Computed values

We ran DFT-HSE06 on lutetium orthoaluminate (LuAlO3) in C2/m and found that its total spin moment per formula unit is 0.00 μB.
We ran DFT-HSE06 on Ba3In(BO3)3 in R-3 and found that its net moment per formula unit is 0.00 μB.
When Rb2Hg2ZnSnSb4 in P21212 is calculated with DFT-HSE06, the net moment per formula unit is 0.00 μB.
We ran DFT (LDA) on L10 CoPt and found that its magnetic moment is 2.08 μB per formula unit.
We ran r2SCAN+rVV10 on BaZnBiSb in I4/mmm and found that its total spin moment is 0.00 μB per formula unit.
When TmCuGe in P63mc is calculated with DFT-r2SCAN (remark: doubtful; other calculations of this phase find no net moment), the M_tot is 1.66 μB per formula unit.
When CoPtAl in F-43m is calculated with LAK (remark: another spin order may be lower), the net moment is 2.25 μB/formula unit.
We ran DFT-r2SCAN on SrCuF6 in R-3m (remark: the magnetic order is undecided) and found that its magnetic moment is 1.00 μB per formula unit.
When Na2Au in I4/mmm is calculated with DFT-PBE, the magnetic moment is 0.00 μB/formula unit.
When Hf4MnCo3 in Pmmm is calculated with DFT-r2SCAN, the net moment is 2.33 μB/formula unit.
When InVF6 in Imma is calculated with r2SCAN+U (remark: the magnetic order is undecided), the total spin moment is 2.0 μB/formula unit.
When TlSnCl5 in C2/m is calculated with r2SCAN+rVV10, the total magnetic moment is 0.00 μB/formula unit.
When BeAu2SiSe4 in I-4 is calculated with DFT-r2SCAN, the total magnetic moment is 0.00 μB per formula unit.
When HfZnAl2 in I4/mmm is calculated with DFT-r2SCAN, the total magnetic moment is 0.00 μB/formula unit.
When radium dibromide (RaBr2) in Fm-3m is calculated with r2SCAN+rVV10, the magnetic moment is 0.00 μB per formula unit.
When VSnSe4 in P-3m1 is calculated with DFT (LDA) (remark: another spin order may be lower), the total magnetic moment per formula unit is 1.08 μB.
We ran DFT-r2SCAN on Cs5CoCl5F3 in P4mm and found that its net moment per formula unit is 0.00 μB.
When TaNi12Ga3 in P4/mmm is calculated with DFT-r2SCAN, the net magnetic moment is 1.84 μB/formula unit.
We ran DFT-r2SCAN on Fe2NiCu in P4mm and found that its net moment is 6.17 μB/formula unit.
When Ca2SrIrO6 in Fm-3m is calculated with DFT-PBEsol (remark: another spin order may be lower), the net moment per formula unit is 1.61 μB.
When VSn3S8 in P-3m1 is calculated with PBE+D3(BJ) (remark: another spin order may be lower), the magnetic moment is 1.08 μB/formula unit.
We ran DFT-r2SCAN on AlB2-type calcium diboride and found that its net moment per formula unit is 0.00 μB.
We ran PBEsol+SOC on Eu4Sb2O in I4/mmm and found that its magnetic moment per formula unit is 27.82 μB.
We ran DFT-r2SCAN on Sc2CrNi9 in P4/mmm (remark: another spin order may be lower) and found that its total magnetic moment per formula unit is 1.12 μB.